r2SCAN+rVV10 run on BaCa2P2 (space group P-3m1), (10-10) facet, outermost layer half a layer of Ba, subsurface CaP, from the bulk band edges finished: surface electron affinity (EA) = 1.35 eV
HSE run on ordered AlSb0.125As0.875 (space group F-43m), (100) facet, outermost layer half a layer of Al, subsurface SbAs3, from the bulk band edges finished: surface electron affinity (EA) = 3.83 eV
r2SCAN+U run on Fe2BP3O12 (space group P6_3/m), (10-11) facet, outermost layer O (out of FePO2), subsurface O, FePO (out of FePO2) and O, from the bulk band edges finished: surface electron affinity (EA) = 4.88 eV
r2SCAN+rVV10 run on BaAu2Se2 (space group I4_1/amd), (103) facet, outermost layer half a layer of Au, subsurface Se, from the bulk band edges finished: surface electron affinity (EA) = 3.25 eV
r2SCAN+rVV10 run on Ga2TeSe2 (space group I41md), (101) surface, ending in half a plane of Ga over 3 Se, from the bulk band edges finished: surface electron affinity (EA) = 3.39 eV
r2SCAN+rVV10 run on La6OsI10 (space group P-1), (001) facet, outermost layer I, subsurface I and I, from the bulk band edges finished: surface electron affinity (EA) = 3.73 eV
LDA run on RbMgAgTe2 (space group I-4m2), (100) facet, 13.4 Å thick layer finished: surface electron affinity (EA) = 3.27 eV
r2SCAN+rVV10 run on BaMg2Sb2 (space group P-3m1), (10-10) facet, outermost layer half a layer of Ba, subsurface MgSb, from the bulk band edges finished: surface electron affinity (EA) = 1.93 eV
r²SCAN run on monoclinic soda ash, (001) facet, outermost layer half a layer of Na, subsurface 2 O, from the bulk band edges finished: surface electron affinity (EA) = -0.84 eV
HSE run on Sn4Se3S (space group Pm), (10-1) surface, ending in Sn over Sn and Se, from the bulk band edges finished: surface electron affinity (EA) = 3.70 eV
HSE run on Ag3SbF12 (space group P-1), (001) facet, outermost layer half a layer of F, subsurface F and 2 F, from the bulk band edges finished: surface electron affinity (EA) = 8.51 eV
LDA run on AgHg2InS4 (space group Cm), (010) facet, 6.2 Å thick layer finished: surface electron affinity (EA) = 4.24 eV
HSE run on Ba5Cd2Sb4O2 (space group C2/m), (010) surface, ending in Ba5Cd2Sb4O2 over Ba5Cd2Sb4O2, from the bulk band edges finished: surface electron affinity (EA) = 2.85 eV
HSE run on Sb2F7 (space group P21/m), (011) surface, ending in half a plane of F over half a plane of F and F, from the bulk band edges finished: surface electron affinity (EA) = 3.91 eV
HSE run on Zn2O(SO4) (space group C2/m), (20-1) facet, outermost layer O, subsurface 2 Zn, from the bulk band edges finished: surface electron affinity (EA) = 3.63 eV
HSE run on YAgZrS4 (space group Imma), (110) facet, outermost layer half a layer of Ag, subsurface S, from the bulk band edges finished: surface electron affinity (EA) = 4.41 eV
HSE06+D3(BJ) run on WMo2S6 (space group Cm), two-dimensional (2D) nanosheet, 4L (remark: doubtful) finished: surface electron affinity (EA) = 4.33 eV
HSE run on CuInSiTe4 (space group I-4), (001) facet, outermost layer 2 Te, subsurface CuIn, from the bulk band edges finished: surface electron affinity (EA) = 3.70 eV
HSE run on thulium(III) nitrate (space group P2_1/c), (101) facet, outermost layer O (out of NO3), subsurface O (out of NO), half a layer of O, N (out of NO), TmO, NO2 (out of NO3) and NO2, from the bulk band edges (remark: 4f levels left out) finished: surface electron affinity (EA) = 3.77 eV
GGA-PBEsol run on VRhSb (space group F-43m), (110) surface, 4.2 Å film finished: surface electron affinity (EA) = 4.48 eV
HSE run on lanthanum yttrium oxide (space group Imma), (120) facet, outermost layer O, subsurface LaYO, from the bulk band edges finished: surface electron affinity (EA) = 0.24 eV
r²SCAN run on BaRh2Ge4S6 (space group Pbca), (100) facet, outermost layer S, subsurface Ge, from the bulk band edges finished: surface electron affinity (EA) = 3.77 eV
HSE run on Sn3GeSi2 (space group Cm), (010) facet, d_slab = 8.5 Å, hydrogen termination finished: surface electron affinity (EA) = 3.26 eV
HSE06@PBE run on SnCdSe2, two-dimensional (2D) nanosheet (remark: doubtful) finished: electron affinity (EA) = 4.29 eV
r2SCAN+rVV10 run on InSbS4 (space group P2/m), two-dimensional (2D) nanosheet, 2L finished: surface electron affinity (EA) = 6.00 eV
r2SCAN+D3(BJ) run on Hf3Zr2S5Se5 (space group Cm), two-dimensional (2D) nanosheet, 2L finished: surface electron affinity (EA) = 5.14 eV
r²SCAN run on GdTa3O9 (space group P21/m), (10-2) surface, ending in 2 O over 2 O and O, from the bulk band edges finished: surface electron affinity (EA) = 4.04 eV
HSE run on Ag2HgGeS4 (space group I-42m), (101) facet, outermost layer half a layer of Hg, subsurface S, from the bulk band edges finished: surface electron affinity (EA) = 4.77 eV
r²SCAN run on skutterudite iridium triarsenide, (110) facet, outermost layer half a layer of As, subsurface 2 As, from the bulk band edges finished: surface electron affinity (EA) = 4.01 eV
HSE run on Y2Au5F21 (space group P2/c), (010) surface, ending in 2 F over 2 F, Au, 2 F, Au2F4 and 2 F, from the bulk band edges finished: surface electron affinity (EA) = 7.51 eV
HSE run on Cu2SiSe3 (space group Cc), (001) facet, outermost layer half a layer of Se, subsurface 2 Se, from the bulk band edges finished: surface electron affinity (EA) = 4.77 eV
HSE run on half-Heusler TiPtGe (space group F-43m), (100) surface, ending in Pt over TiGe, from the bulk band edges finished: surface electron affinity (EA) = 3.66 eV